{"compound": "Mo0.75Nb0.25", "space_group": "Im-3m", "system": "random mixed crystal", "method": "r2SCAN", "mixing energy [meV per atom]": -74.1, "mixing enthalpy interaction parameter [eV per shared site]": -0.395, "density [g/cc]": 9.78, "departure of the cell volume from Vegard's law (positive if larger) [%]": -0.4}
{"compound": "holmium palladium arsenide (HoPdAs)", "space_group": "Pnma", "system": "(100) facet, top layer Ho, then Pd", "method": "r2SCAN", "average surface stress (fxx + fyy)/2 (positive in tension) [N/m]": -0.5}
{"compound": "CrB-type SiZr", "system": "+2.25% [100] uniaxial strain", "method": "PET-OMAD-S (machine-learned potential)", "strain energy [meV per atom]": 3.940, "uniaxial stress (tension positive) [GPa]": 3.257}
{"compound": "KMoO(P2O7)", "space_group": "P21/c", "method": "r²SCAN+U", "energy above hull (E_hull) [meV per atom]": 0.0, "density [g/cc]": 3.12}
{"compound": "AlBiSeTe3Zn", "space_group": "P1", "method": "PBEsol", "formation energy [eV atom⁻¹]": -0.31}
{"compound": "BaGePt2Si", "space_group": "P4/nmm", "method": "r2SCAN", "Ge 4p orbital occupancy per atom": 2.9, "normalized first moment of the occupied Ge 4p projected density of states about EF [eV]": -3.24, "Si 3p orbital occupancy per atom": 3.0, "normalized first moment of the occupied Si 3p projected density of states about EF [eV]": -3.81}
{"compound": "B2Ir5Sc2Si", "space_group": "P4/mbm", "method": "r2SCAN", "avg. Bader charge (Sc) [e]": 1.68, "avg. Bader charge (Ir) [e]": -0.85, "avg. Bader charge (Si) [e]": 0.86, "avg. Bader charge (B) [e]": 0.01}
{"compound": "rubidium arsenide (RbAs)", "space_group": "P212121", "method": "r2SCAN", "net spin moment [μB/atom]": 0.00}
{"compound": "lanthanum rhodium telluride (LaRhTe)", "space_group": "F-43m", "method": "r²SCAN and r²SCAN+rVV10", "remark": "signs depend on the cell's orientation", "Pockels tensor component r41 (electronic part) [pm/V]": 1.66}
{"compound": "MoPd8 intermetallic", "space_group": "I4/mmm", "system": "(001) biaxial strain, ε = +1.5%", "method": "GFN1-xTB (tight binding)", "volume per atom [Å3/atom]": 16.2}
{"compound": "NpAm6O12", "space_group": "R-3", "method": "r²SCAN shifted to the HSE06 gap", "no(589 nm)": 2.83, "refractive index n in the crystallographic c direction at λ = 589 nm": 2.66}
{"compound": "sodium tin arsenide (NaSnAs)", "space_group": "P3m1", "method": "vdW-DF", "formation energy [eV atom⁻¹]": -0.37}